Computed values

When rhombohedral cesium germanium chloride is calculated with r2SCAN+rVV10, the occupied Cl 3p band center relative to the valence band maximum is -3.69 eV.
When MnSb$_2$Te$_4$ (manganese antimony telluride) (space group C2/m) is calculated with r2SCAN+rVV10, the occupied Te 5s band center relative to the valence band maximum is -11.21 eV, the number of 5p electrons per tellurium atom in filled states is 4.4 and the occupied Te 5p band center relative to the valence band maximum is -2.75 eV.
When Rb$_3$CaSn$_2$Cl$_9$ (space group P$\bar{3}$m1) is calculated with r2SCAN+rVV10, the occupied Cl 3p band center relative to the valence band maximum is -3.41 eV.
When LaIBr$_2$ (space group Cmcm) is calculated with r2SCAN+rVV10, the occupied Br 4p band center relative to the valence band maximum is -2.43 eV.
We ran r2SCAN+rVV10 on Cs$_2$CeS$_2$Cl$_2$ (space group I4/mmm) and found that its occupied S 3p band center relative to the valence band maximum is -1.65 eV, its number of 3p electrons per chlorine atom in filled states is 5.6 and its occupied Cl 3p band center relative to the valence band maximum is -3.08 eV.
When BaSnS$_2$ (space group Pm) is calculated with r2SCAN+rVV10, the occupied S 3p band center relative to the valence band maximum is -2.49 eV.
We ran r2SCAN+rVV10 on KAuNpTe$_3$ (space group Cmcm) and found that its occupied Np 5f band center relative to the valence band maximum is -0.99 eV, its number of 5s electrons per tellurium atom in filled states is 1.7, its occupied Te 5s band center relative to the valence band maximum is -10.67 eV, its number of 5p electrons per tellurium atom in filled states is 4.5 and its occupied Te 5p band center relative to the valence band maximum is -2.10 eV.
When HoAgTe$_2$ (space group P$\bar{4}$2$_1$m) is calculated with r2SCAN+rVV10, the occupied Te 5p band center relative to the valence band maximum is -2.65 eV.
We ran r2SCAN+rVV10 on BaGeSe$_3$ (space group Cmce) and found that its occupied Se 4p band center relative to the valence band maximum is -1.99 eV.
When SrLaCuTeS$_2$ (space group Cmcm) is calculated with r2SCAN+rVV10, the occupied Te 5s band center relative to the valence band maximum is -10.85 eV, the number of 5p electrons per tellurium atom in filled states is 4.9, the occupied Te 5p band center relative to the valence band maximum is -2.41 eV, the number of 3p electrons per sulfur atom in filled states is 5.0 and the occupied S 3p band center relative to the valence band maximum is -2.86 eV.
We ran r2SCAN+rVV10 on Cs$_5$Am$_2$S$_4$AtCl$_8$ (space group Immm) and found that its occupied S 3p band center relative to the valence band maximum is -2.90 eV, its number of 6p electrons per astatine atom in filled states is 5.7, its occupied At 6p band center relative to the valence band maximum is -0.38 eV, its number of 3p electrons per chlorine atom in filled states is 5.5 and its occupied Cl 3p band center relative to the valence band maximum is -2.11 eV.
We ran r2SCAN+rVV10 on BaDyCuTe$_3$ (space group Cmcm) and found that its occupied Te 5s band center relative to the valence band maximum is -11.00 eV, its number of 5p electrons per tellurium atom in filled states is 4.9 and its occupied Te 5p band center relative to the valence band maximum is -2.62 eV.
We ran r2SCAN+rVV10 on BaLaAgS$_3$ (space group Pnma) and found that its occupied La 4f band center relative to the valence band maximum is -1.10 eV, its number of 3p electrons per sulfur atom in filled states is 5.0 and its occupied S 3p band center relative to the valence band maximum is -1.82 eV.
We ran r2SCAN+rVV10 on Tl$_2$AgVSe$_4$ (space group Fddd) and found that its occupied V 3d band center relative to the valence band maximum is -2.18 eV, its number of 4p electrons per selenium atom in filled states is 4.5 and its occupied Se 4p band center relative to the valence band maximum is -2.23 eV.
We ran r2SCAN+rVV10 on Tl4TiSe4 (space group P21/c) and found that its occupied Se 4p band center relative to the valence band maximum is -1.55 eV.
When BaAs$_2$S$_4$ (space group Cc) is calculated with r2SCAN+rVV10, the occupied S 3p band center relative to the valence band maximum is -2.17 eV.
When Rb2Pb2Te3 (space group C2/c) is calculated with r2SCAN+rVV10, the occupied Te 5s band center relative to the valence band maximum is -10.51 eV, the number of 5p electrons per tellurium atom in filled states is 4.7 and the occupied Te 5p band center relative to the valence band maximum is -1.87 eV.
When NpIBr6 (space group C2/m) is calculated with r2SCAN+rVV10, the occupied Br 4p band center relative to the valence band maximum is -1.77 eV.
When Tl2AgHgCl6 (space group C2/m) is calculated with r2SCAN+rVV10, the occupied Hg 5d band center relative to the valence band maximum is -6.21 eV, the number of 3p electrons per chlorine atom in filled states is 5.5 and the occupied Cl 3p band center relative to the valence band maximum is -2.34 eV.
When CsNa$_2$Sn$_2$Cl$_7$ (space group Imm2) is calculated with r2SCAN+rVV10, the occupied Cl 3p band center relative to the valence band maximum is -3.59 eV.
We ran r2SCAN+rVV10 on monoclinic ordered AgTe0.5Se0.5S (space group Cc) and found that its occupied Se 4p band center relative to the valence band maximum is -2.71 eV, its number of 3p electrons per sulfur atom in filled states is 4.7 and its occupied S 3p band center relative to the valence band maximum is -3.23 eV.
We ran r2SCAN+rVV10 on Cs$_2$BiInBr$_6$ (space group P2$_1$/c) and found that its occupied In 5s band center relative to the valence band maximum is -3.25 eV, its number of 5p electrons per indium atom in filled states is 1.0, its number of 4p electrons per bromine atom in filled states is 5.5 and its occupied Br 4p band center relative to the valence band maximum is -3.23 eV.
When Ac$_2$HgS$_4$ (space group C2/m) is calculated with r2SCAN+rVV10, the occupied S 3p band center relative to the valence band maximum is -1.43 eV.
We ran r2SCAN+rVV10 on CsSbH$_2$Cl$_8$ (space group P$\bar{1}$) and found that its occupied H 1s band center relative to the valence band maximum is -4.76 eV, its number of 3p electrons per chlorine atom in filled states is 5.4 and its occupied Cl 3p band center relative to the valence band maximum is -1.42 eV.